DFT results

ZnZr4N2S [P-6m2] / r²SCAN / wavelength at the reflectance minimum: 400 nm / reflectance at the dip minimum: 46 %